Simulation summary

| compound | space group | theory | arithmetic mean of the Voigt and Reuss shear moduli [GPa] | E_Hill [GPa] | second-order elastic constant C11 [GPa] | second-order elastic constant C12 [GPa] | second-order elastic constant C13 [GPa] |
|---|---|---|---|---|---|---|---|
| Cd3Be2S3Te2 | I-4m2, #119 | DFT-PBEsol | 23.24 | 61.80 | 94.72 | 31.83 | 50.91 |
| TlInF6 | R-3, #148 | DFT-r2SCAN | 17.39 | 41.41 | 36.51 | 1.62 | 24.42 |